r2SCAN run on HfTiO4 (space group No. 2) finished: one-dimensional root-mean-square displacement of oxygen at 0 K = 5.4 pm, one-dimensional root-mean-square displacement of oxygen at room temperature = 7.6 pm, one-dimensional root-mean-square displacement of titanium at 0 K = 3.7 pm, one-dimensional root-mean-square displacement of titanium at room temperature = 6.2 pm, one-dimensional root-mean-square displacement of hafnium at 0 K = 2.8 pm, one-dimensional root-mean-square displacement of hafnium at room temperature = 5.9 pm
r2SCAN run on Sr2ZnSbN (space group P21/m) finished: one-dimensional root-mean-square displacement of nitrogen at 0 K = 6.5 pm, one-dimensional root-mean-square displacement of nitrogen at room temperature = 10.2 pm, one-dimensional root-mean-square displacement of zinc at 0 K = 4.5 pm, one-dimensional root-mean-square displacement of zinc at room temperature = 9.9 pm, one-dimensional root-mean-square displacement of strontium at 0 K = 4.3 pm, one-dimensional root-mean-square displacement of strontium at room temperature = 9.6 pm
r2SCAN run on Sr2ZrO4 (space group No. 55) finished: one-dimensional root-mean-square displacement of oxygen at 0 K = 5.6 pm, one-dimensional root-mean-square displacement of oxygen at room temperature = 8.0 pm, one-dimensional root-mean-square displacement of strontium at 0 K = 3.8 pm, one-dimensional root-mean-square displacement of strontium at room temperature = 7.7 pm, one-dimensional root-mean-square displacement of zirconium at 0 K = 3.5 pm, one-dimensional root-mean-square displacement of zirconium at room temperature = 7.5 pm
r2SCAN run on Ga3AlSb4 (space group No. 215) finished: one-dimensional root-mean-square displacement of aluminum at 0 K = 5.4 pm, one-dimensional root-mean-square displacement of aluminum at room temperature = 10.3 pm, one-dimensional root-mean-square displacement of gallium at 0 K = 4.5 pm, one-dimensional root-mean-square displacement of gallium at room temperature = 10.4 pm, one-dimensional root-mean-square displacement of antimony at 0 K = 3.8 pm, one-dimensional root-mean-square displacement of antimony at room temperature = 9.6 pm
r2SCAN run on BaBi2O6 (space group No. 162) finished: one-dimensional root-mean-square displacement of oxygen at 0 K = 6.3 pm, one-dimensional root-mean-square displacement of oxygen at room temperature = 12.0 pm, one-dimensional root-mean-square displacement of barium at 0 K = 4.1 pm, one-dimensional root-mean-square displacement of barium at room temperature = 10.8 pm, one-dimensional root-mean-square displacement of bismuth at 0 K = 3.1 pm, one-dimensional root-mean-square displacement of bismuth at room temperature = 9.1 pm